SevenNet-0 (machine-learned potential) gives Hf₂TiCN₂ (Imm2) a conventional cell volume of 135.8 Å³, a number of atoms in the cell of 12 and a volume per atom of 11.32 Å³. DFT-LDA gives ordered GeS₀.₅Te₁.₅ (Cm) a conventional cell volume of 367.5 Å³ and a number of atoms in the cell of 12. rev-vdW-DF2 predicts that Ti₂SiGe (Pmmm) has a volume of the unit cell of 61.03 Å³ and a number of formula units Z of 1. r²SCAN+rVV10 predicts that ZrPd₅ (Cmmm) has a unit cell volume (12 atoms) of 185.9 Å³. MACE-MPA-0 (machine-learned potential) predicts that ordered Zr₂.₅Ti₀.₅Pt₂Ni (Pm) has a volume of the conventional unit cell (12 atoms) of 217.2 Å³. r²SCAN+U gives Sr₄MgV₃O₁₃ (P2₁/m) a unit-cell volume (Z = 2) of 618.2 Å³. r²SCAN gives TiTaH₄ (P3m1) a conventional cell volume of 45.30 Å³ and a number of atoms in the cell of 6. PET-OMAD-S (machine-learned potential) predicts that InAl3P3Sb (Pmm2) has a volume of the conventional unit cell (8 atoms) of 188.6 Å³. GFN1-xTB (tight binding) predicts that In₅GaP₆ (P3m1) has a unit cell volume of 309.6 Å³, a number of formula units Z of 1 and a volume per atom of 25.80 Å³. SevenNet-l3i5+D3(BJ) (machine-learned potential) predicts that LaYScAlO₆ (R3) has a unit cell volume (hexagonal axes) of 373.4 Å³, a number of atoms in the cell of 30 and a volume per atom of 12.45 Å³. RPBE gives MgSnN₂ (P3m1) a unit cell volume (4 atoms) of 60.61 Å³. GGA-PBE predicts that Ta₃AlC₂ (P6₃/mmc) has a unit cell volume (12 atoms) of 160.6 Å³. r²SCAN+rVV10 predicts that C₁₀H₁₀Cl₄I₂N₂O₂U (C2/m) has a volume of the unit cell of 925.7 Å³ and a number of atoms in the cell of 62. GGA-PBEsol predicts that Zn₂OS (I4̄2d) has a unit cell volume of 240.8 Å³ and a number of formula units Z of 4. r²SCAN predicts that Rb₂LaBiTe₄ (P2/m) has a unit cell volume of 323.1 Å³ and a number of formula units Z of 1. r²SCAN+rVV10 gives Mg₃Zr₄N₇ (Cmmm) a unit cell volume (Z = 4) of 639.5 Å³. GGA-PBEsol predicts that Y₂GeO₄ (C2/m) has a unit cell volume of 407.1 Å³ and a number of atoms in the cell of 28. r²SCAN+rVV10 predicts that Ni₃MnSe₈ (R3̄m) has a cell volume (hexagonal axes, Z = 3) of 711.7 Å³. r²SCAN gives TiRhCu₂ (I4/mmm) a conventional cell volume of 103.7 Å³ and a number of atoms in the cell of 8. r²SCAN+rVV10 predicts that elpasolite Cs₂NaYBr₆ (Fm3̄m) has a unit cell volume of 1409 Å³, a number of formula units Z of 4 and a volume per atom of 35.23 Å³. GGA-PBE predicts that ZrAl₂ (Fd3̄m) has a cell volume (Z = 8) of 425.8 Å³. GGA-PBEsol predicts that Ag6SbAsO8 (P23) has a unit-cell volume of 233.8 Å³, a number of formula units Z of 1 and a volume per atom of 14.61 Å³. GFN1-xTB (tight binding) gives Si9C (Cm) a cell volume (Z = 2) of 387.3 Å³. r²SCAN predicts that ScIn₂N₃ (Immm) has a unit cell volume (Z = 2) of 147.6 Å³ and a volume per atom of 12.30 Å³. DFT-LDA predicts that Na₂TiMoO₆ (R3) has a unit cell volume (hexagonal axes) of 325.5 Å³ and a number of atoms in the cell of 30. r²SCAN+rVV10 gives C17H20O2 (P-1) a volume of the unit cell of 629.5 Å³, a number of atoms in the cell of 78 and a volume per atom of 8.070 Å³. SevenNet-0 (machine-learned potential) gives CoPtNi₂ (P4/mmm) a unit cell volume of 48.77 Å³ and a number of atoms in the cell of 4. optB86b-vdW gives PbGa (R3̄m) a volume of the conventional unit cell (hexagonal axes) of 155.3 Å³, a number of formula units Z of 3 and a volume per atom of 25.88 Å³. r²SCAN gives Zr3PtPd2Zn3 (P-62m) a cell volume V (Z = 1) of 156.2 Å³ and a volume per atom of 17.35 Å³. HSE predicts that Ag₂VO₂(PO₄) (C2/m) has a unit cell volume of 506.0 Å³, a number of atoms in the cell of 40 and a volume per atom of 12.65 Å³. PET-MAD-S 1.6+D3(BJ) (machine-learned potential) gives In₂O₃ (P4̄2₁c) a unit-cell volume of 302.0 Å³ and a number of formula units Z of 4. MS2 gives Mn3Ta2O8 (I41/a) a unit-cell volume of 1230 Å³, a number of atoms in the cell of 104 and a volume per atom of 11.83 Å³.